DFT results

Crystal	Space group	Functional	Remark	Result
LiNi<sub>8</sub>Si<sub>8</sub>Te<sub>8</sub>	R-3m	r2SCAN	-	total spin moment 0.00 μB/formula unit
Sc<sub>3</sub>SbTe<sub>3</sub>	Pm-3m	r2SCAN+rVV10	-	magnetic moment 0.00 μB/formula unit
Pu<sub>4</sub>SeS<sub>3</sub>	Pm-3m	r2SCAN	another spin order may be lower	magnetic moment per formula unit 22.87 μB
La<sub>3</sub>Ga<sub>3</sub>Cr<sub>2</sub>O<sub>12</sub>	Ia-3d	r2SCAN+U	-	total spin moment 0.00 μB per formula unit
LuMn<sub>4</sub>Cu<sub>3</sub>O<sub>12</sub>	Im-3	r2SCAN	-	net moment 16.0 μB/formula unit
laurionite-type lead hydroxyiodide	-	r2SCAN+rVV10	-	total magnetic moment 0.00 μB/formula unit
Sr2Ag3	Cmcm	r2SCAN	-	total magnetic moment per formula unit 0.00 μB
CoNi2Cu2	Imm2	r2SCAN	another spin order may be lower	total magnetic moment 2.91 μB per formula unit
LaBiOS<sub>2</sub>	P4/nmm	rev-vdW-DF2	-	total spin moment 0.00 μB/formula unit
samarium nickel phosphide SmNi2P2	Fmmm	HSE03	-	net moment per formula unit 0.00 μB
B<sub>17</sub>C<sub>5</sub>	P1	r2SCAN	-	total spin moment 0.00 μB/formula unit
ScZr<sub>3</sub>	Pm-3m	PBEsol	-	total magnetic moment per formula unit 0.00 μB
C20H16Br2CuN8O8	P-1	r2SCAN+rVV10	-	magnetic moment 1.00 μB/formula unit
CoNiSb	F-43m	r2SCAN	-	net magnetic moment 0.00 μB/formula unit
Cu<sub>2</sub>BeGeS<sub>4</sub>	I-4	HSE06	-	total spin moment 0.00 μB per formula unit
Pt<sub>3</sub>Te<sub>2</sub>Se<sub>4</sub>	C2/m	r2SCAN	-	magnetic moment per formula unit 0.00 μB
S<sub>3</sub>O<sub>8</sub>	P1	HSEsol	-	net magnetic moment per formula unit 0.00 μB
NiPtGe<sub>2</sub>	Pmn2<sub>1</sub>	r2SCAN	-	net moment 0.00 μB per formula unit
ZnTiN2	Pna21	HSE06	-	magnetic moment per formula unit 0.00 μB
SrAg<sub>2</sub>Se<sub>2</sub>	I4/mmm	HSEsol	-	net magnetic moment 0.00 μB/formula unit
Hf<sub>2</sub>Pd<sub>2</sub>Tl	P4/mbm	r2SCAN	-	net magnetic moment 0.00 μB per formula unit
strontium orthogermanate	P2<sub>1</sub>/m	PBE	-	total spin moment 0.00 μB per formula unit
MgCoAlO4	P4122	r2SCAN	-	total spin moment per formula unit 0.00 μB
RbNiO<sub>2</sub>	Cmcm	PBEsol	-	total spin moment 0.00 μB per formula unit
iron(III) niobate	P2<sub>1</sub>/c	r2SCAN+U	-	total magnetic moment 0.00 μB/formula unit
La<sub>2</sub>FeSb<sub>4</sub>	P-42<sub>1</sub>m	r2SCAN	-	net moment 0.00 μB/formula unit
Sr3Cr2O5F2	I4/mmm	PBE+U	-	magnetic moment 0.00 μB/formula unit
U<sub>5</sub>Ge<sub>4</sub>	P6<sub>3</sub>/mcm	r2SCAN	-	net moment per formula unit 14.90 μB
TaTiO<sub>4</sub>	Cmmm	PBE	-	net moment 0.73 μB/formula unit
potassium zinc indium oxide KZn3InO5	R3m	r2SCAN	-	magnetic moment per formula unit 0.00 μB
V<sub>4</sub>MoMn	P-3m1	r2SCAN	-	total magnetic moment 0.00 μB/formula unit
ScMn<sub>2</sub>Pt<sub>3</sub>	C2/m	r2SCAN	-	net magnetic moment 0.00 μB/formula unit